Computed values

At the r²SCAN level, SrMg2Pd2Sn2 (R-3m) shows a plasma energy of 4.43 eV, a Fermi velocity vF (rms) of 6.56 ×10⁵ m/s, a ρλ of 17.4 ×10⁻¹⁶ Ω m², a lowest plasma frequency ωp of 1.95 eV, a plasma frequency along the direction where it is highest of 5.24 eV and a ρλ product along the best axis of 12.6 ×10⁻¹⁶ Ω m².
According to r²SCAN, TaPd5Pt2 (Pbam) has a plasma energy of 3.60 eV, a Fermi velocity vF (rms) of 3.31 ×10⁵ m/s, a ρλ of 14.8 ×10⁻¹⁶ Ω m², a lowest plasma frequency ωp of 2.92 eV, a plasma frequency along the direction where it is highest of 4.46 eV and a ρλ product along the best axis of 11.5 ×10⁻¹⁶ Ω m².
At the r²SCAN level, Rh3Zn2Ga (Cmmm) shows a plasma energy of 6.22 eV, a Fermi velocity vF (rms) of 7.76 ×10⁵ m/s, a ρλ of 10.3 ×10⁻¹⁶ Ω m², a lowest plasma frequency ωp of 6.10 eV, a plasma frequency along the direction where it is highest of 6.36 eV and a ρλ product along the best axis of 9.89 ×10⁻¹⁶ Ω m².
At the r²SCAN level, CaPd2InGa (P4/nmm) shows a plasma energy of 5.28 eV, a Fermi velocity vF (rms) of 6.94 ×10⁵ m/s, a ρλ of 13.0 ×10⁻¹⁶ Ω m², a lowest plasma frequency ωp of 4.79 eV, a plasma frequency along the direction where it is highest of 5.51 eV and a ρλ product along the best axis of 11.5 ×10⁻¹⁶ Ω m².
At the r²SCAN level, dinickel germanide (P-1) shows a plasma energy of 4.24 eV, a Fermi velocity vF (rms) of 4.62 ×10⁵ m/s, a ρλ of 13.4 ×10⁻¹⁶ Ω m², a lowest plasma frequency ωp of 3.20 eV, a plasma frequency along the direction where it is highest of 4.98 eV and a ρλ product along the best axis of 10.3 ×10⁻¹⁶ Ω m².
According to r²SCAN, Pd2PtBi (Pmma) has a plasma energy of 2.82 eV, a Fermi velocity vF (rms) of 3.70 ×10⁵ m/s, a ρλ of 25.2 ×10⁻¹⁶ Ω m², a lowest plasma frequency ωp of 2.53 eV, a plasma frequency along the direction where it is highest of 3.09 eV and a ρλ product along the best axis of 22.5 ×10⁻¹⁶ Ω m².
At the r²SCAN level, MgNiSn (F-43m) shows a plasma energy of 7.07 eV, a Fermi velocity vF (rms) of 8.45 ×10⁵ m/s and a ρλ of 8.45 ×10⁻¹⁶ Ω m².
At the r2SCAN+rVV10 level, ZrI2Br (Ama2) shows a plasma energy of 0.73 eV, a Fermi velocity vF (rms) of 2.48 ×10⁵ m/s, a ρλ of 288 ×10⁻¹⁶ Ω m², a lowest plasma frequency ωp of 0.24 eV, a plasma frequency along the direction where it is highest of 1.19 eV and a ρλ product along the best axis of 135 ×10⁻¹⁶ Ω m².
According to r²SCAN, YPt2Al2 (P4/nmm) has a plasma energy of 4.05 eV, a Fermi velocity vF (rms) of 4.29 ×10⁵ m/s, a ρλ of 14.7 ×10⁻¹⁶ Ω m², a lowest plasma frequency ωp of 2.60 eV, a plasma frequency along the direction where it is highest of 4.61 eV and a ρλ product along the best axis of 11.4 ×10⁻¹⁶ Ω m².
According to r²SCAN, MnRhZn6 (P-6m2) has a plasma energy of 4.82 eV, a Fermi velocity vF (rms) of 6.28 ×10⁵ m/s, a ρλ of 15.4 ×10⁻¹⁶ Ω m², a lowest plasma frequency ωp of 4.35 eV, a plasma frequency along the direction where it is highest of 5.66 eV and a ρλ product along the best axis of 11.9 ×10⁻¹⁶ Ω m².
At the r²SCAN level, La2Pt6Sn (C2/m) shows a plasma energy of 3.11 eV, a Fermi velocity vF (rms) of 4.26 ×10⁵ m/s, a ρλ of 23.8 ×10⁻¹⁶ Ω m², a lowest plasma frequency ωp of 2.86 eV, a plasma frequency along the direction where it is highest of 3.43 eV and a ρλ product along the best axis of 19.1 ×10⁻¹⁶ Ω m².
According to r2SCAN+rVV10, CsPuAu2Sb2 (P-3m1) has a plasma energy of 0.34 eV, a Fermi velocity vF (rms) of 1.80 ×10⁵ m/s, a ρλ of 861 ×10⁻¹⁶ Ω m², a lowest plasma frequency ωp of 0.16 eV, a plasma frequency along the direction where it is highest of 0.40 eV and a ρλ product along the best axis of 634 ×10⁻¹⁶ Ω m².